tetragonal SrTiIr (No. 129) by r2SCAN => electronic DOS at the Fermi energy 1.10 per eV per atom
BaTiNb2O8 (C2/m) by r2SCAN => CBM effective mass 1.60 m_0
Pb3Cd3(BO3)4 (P63/m) by r2SCAN => average net Bader charge per Pb atom 1.39 e, average net Bader charge per Cd atom 1.37 e, average net Bader charge per B atom 2.40 e, average net Bader charge per O atom -1.49 e
tetragonal BeCdSn₂As₄ (No. 82), at 600 kelvin by r2SCAN+rVV10 => wavenumber below which modes carry 50% of the heat in a polycrystal with 100 nm grains 49 cm^-1, wavenumber below which modes carry 90% of the heat in a polycrystal with 100 nm grains 109 cm^-1
monoclinic SrGaF₅ (No. 15) by r2SCAN => modulus of rigidity 26.4 GPa, E-modulus 70.4 GPa, Poisson's ratio 0.33, D_calc 3.86 g/cm³, bulk modulus 70.1 GPa, A^U 7.4
m-HfO₂, Ba–Ta defect pair (BaHf–TaHf) by r2SCAN (remark: the host may rearrange around Ba_Hf–Ta_Hf(+1)) => (+1/−1) charge transition level above the VBM 0.61 eV
brownmillerite-type Ca₂Al₂O₅, native Al interstitial (Alᵢ), at the chemical potential limit most favorable to the defect by r2SCAN with HSE06 band edges (remark: further charges may be stable) => ΔH_f (E_F = E_VBM + E_g/2) 1.97 eV
tetragonal TiGeSb (No. 129) by r2SCAN => titanium 3d density of states at the Fermi energy per eV per titanium atom 0.83, germanium 4s density of states at the Fermi energy per eV per germanium atom 0.017, germanium 4p density of states at the Fermi energy per eV per germanium atom 0.13, antimony 5s density of states at the Fermi energy per eV per antimony atom 0.009, antimony 5p density of states at the Fermi energy per eV per antimony atom 0.20
trigonal CsMnFeCl₆ (No. 163) by HSE06 (remark: not the ground state; doubtful: it includes the strain energy of another functional's geometry) => total-energy difference E − E(ordered P312) -0.081 meV/atom
orthorhombic Cu₂SiS₃ (No. 36) by r2SCAN => highest electromechanical coupling k² in the thickness-shear mode 0.1 %, maximum clamped-film piezoelectric constant e_31,f 0.12 C m⁻², largest energy harvesting figure of merit e_31,f²/ε 0.2 GPa
Cu(111) coating on Si₂N₂O(110) (sinoite type) by r2SCAN+rVV10 with HSE06 band edges => Schottky barrier height for electrons 4.17 eV
orthorhombic Ba₃CoRu₂O₉ (No. 63) by r2SCAN+U => maximum sphere-projected spin moment 2.62 μB
tetragonal SrClBr (No. 129) by r2SCAN => static relative permittivity 7.8
monoclinic C₃H₇NO₅ (No. 14) by r2SCAN+rVV10 => number of electrons in occupied 2p states per N atom 4.2, occupied N 2p band center relative to the valence band maximum -6.73 eV
Ba3Te2S (P-3m1) by r2SCAN and r2SCAN+rVV10 => static relative permittivity 12.0
monoclinic Tl₂Mn₃Cl₈ (No. 12) by r2SCAN+U+rVV10 => d_NN(Mn–Cl) 2.50 Å, d_NN(Tl–Cl) 3.08 Å